First-principles data

crystal & symmetry & method & remark & result \\
\hline
Pd4CuSn & C2/m & PBEsol & - & volume of the conventional unit cell 178.6 Å³; number of formula units Z 2 \\
GeSi$_4$C$_5$ & No. 160 & PBE & - & volume of the conventional unit cell (hexagonal axes) 324.8 Å³; number of formula units Z 3; volume per atom 10.83 Å³ \\
SrIrAs & No. 198 & r2SCAN & - & volume of the conventional unit cell (12 atoms) 279.8 Å³ \\
BaAl$_2$HfO$_6$ & No. 155 & HSE06 & - & volume of the conventional unit cell (hexagonal axes, Z = 3) 322.4 Å³ \\
PbSe & F-43m & GAM & - & volume of the conventional unit cell (8 atoms) 344.8 Å³ \\
Cs$_3$SbF$_6$ & No. 146 & PBEsol & - & volume of the conventional unit cell (hexagonal axes, 30 atoms) 701.3 Å³ \\
BaAu2Te2 & I4/mmm & HSE06 & - & volume of the conventional unit cell (Z = 2) 285.6 Å³ \\
Mg5AgSn4 & P4/mmm & PBEsol & - & volume of the conventional unit cell (10 atoms) 221.7 Å³ \\
PbNiO3 & R3c & r2SCAN+U & - & volume of the conventional unit cell (hexagonal axes) 355.2 Å³; number of atoms in the cell 30 \\
Ga$_3$AlAs$_4$ & No. 38 & LDA & - & volume of the conventional unit cell 355.8 Å³; number of formula units Z 2 \\
TaGeSe$_2$ & No. 194 & PBEsol & - & volume of the conventional unit cell 170.8 Å³; number of formula units Z 2 \\
LiGa$_2$ & No. 129 & r2SCAN & - & volume of the conventional unit cell 107.0 Å³; number of formula units Z 2; volume per atom 17.84 Å³ \\
Cs$_3$KF$_4$ & No. 221 & PET-MAD-S 1.6 (machine-learned potential) & - & volume of the conventional unit cell 204.6 Å³; number of formula units Z 1; volume per atom 25.58 Å³ \\
LuYO$_2$(O$_2$) & No. 8 & r2SCAN+rVV10 & - & volume of the conventional unit cell 149.4 Å³; number of formula units Z 2 \\
Ti$_6$Sb$_2$O & No. 12 & SevenNet-0 (machine-learned potential) & - & volume of the conventional unit cell 302.8 Å³; number of atoms in the cell 18 \\
C (carbon) & No. 166 & optB88-vdW & doubtful: the cell's symmetry or starting geometry may have kept it from a lower structure & volume of the conventional unit cell (hexagonal axes, 12 atoms) 107.9 Å³ \\
Rb$_2$Si$_4$O$_9$ & No. 189 & r2SCAN+rVV10 & - & volume of the conventional unit cell 822.6 Å³; number of formula units Z 3 \\
ordered In$_{0.75}$Al$_{0.25}$As & No. 25 & PBEsol & - & volume of the conventional unit cell (8 atoms) 213.5 Å³; volume per atom 26.68 Å³ \\
TiSn$_2$Se$_6$ & No. 12 & r2SCAN+rVV10 & - & volume of the conventional unit cell (Z = 2) 454.0 Å³ \\
Sc$_4$In$_4$N & No. 123 & r2SCAN & - & volume of the conventional unit cell 178.6 Å³; number of formula units Z 1; volume per atom 19.84 Å³ \\
BaCaZnAg & Amm2 & PBEsol & - & volume of the conventional unit cell (8 atoms) 240.2 Å³ \\
SiO(SO3) & P21/c & r2SCAN+rVV10 & - & volume of the conventional unit cell 325.0 Å³; number of atoms in the cell 24 \\
rock-salt RbBr & Fm-3m & PBE+D4 & - & volume of the conventional unit cell 338.3 Å³; number of atoms in the cell 8; volume per atom 42.29 Å³ \\
HfSn$_2$S$_6$ & No. 162 & r2SCAN+D3(BJ) & - & volume of the conventional unit cell 208.3 Å³; number of formula units Z 1 \\